* AuCu3-type Tl₃U: DFT (PBEsol) volume of the conventional unit cell (4 atoms) 100.8 Å³
* fcc Li: r2SCAN-L volume of the conventional unit cell (4 atoms) 76.64 Å³
* orthorhombic Na₄PdSSe₂ (Immm, no. 71): optB86b-vdW volume of the conventional unit cell (Z = 2) 353.9 Å³
* cubic AlMoRu₂ (Fm-3m, no. 225): DFT (PBE) volume of the conventional unit cell (Z = 4) 228.6 Å³
* rhombohedral C₂VZr (R-3m, no. 166): optB88-vdW volume of the conventional unit cell (hexagonal axes) 131.6 Å³, number of formula units Z 3, volume per atom 10.96 Å³
* monoclinic C₂HgN₂S₂ (C2/m, no. 12): r2SCAN+D4 volume of the conventional unit cell 272.3 Å³, number of formula units Z 2
* stannite CdCu₂GeTe₄: r2SCAN meta-GGA volume of the conventional unit cell 457.6 Å³, number of formula units Z 2
* rhombohedral Hf₃O₆Sr (R3m, no. 160): DFT (PBE) volume of the conventional unit cell (hexagonal axes) 404.6 Å³, number of atoms in the cell 30
* monoclinic Br₄CuGa (C2/m, no. 12): PBE+D3(BJ) volume of the conventional unit cell (Z = 2) 297.6 Å³
* C14 YOs2 (P63/mmc): r2SCAN meta-GGA volume of the conventional unit cell (Z = 4) 214.6 Å³, volume per atom 17.88 Å³
* Ra2SrSi2O7 (P-421m): r2SCAN meta-GGA volume of the conventional unit cell 432.7 Å³, number of atoms in the cell 24, volume per atom 18.03 Å³
* orthorhombic C₃HfTi₃ (Cmcm, no. 63): SOGGA volume of the conventional unit cell 329.5 Å³, number of atoms in the cell 28, volume per atom 11.77 Å³
* orthorhombic HfPd₃Si₅ (Imm2, no. 44): r2SCAN meta-GGA volume of the conventional unit cell 304.4 Å³, number of atoms in the cell 18
* trigonal Al₄AsPSb₂ (P3m1, no. 156): PET-MAD-S 1.6 (machine-learned potential) volume of the conventional unit cell 203.9 Å³, number of atoms in the cell 8
* HfZr3S8 (R-3m): MACE-MPA-0 (machine-learned potential) volume of the conventional unit cell (hexagonal axes) 664.2 Å³, number of atoms in the cell 36, volume per atom 18.45 Å³
* tetragonal AgAuS₄SiZn (I-4, no. 82): HSE06 hybrid DFT volume of the conventional unit cell 332.5 Å³, number of formula units Z 2, volume per atom 20.78 Å³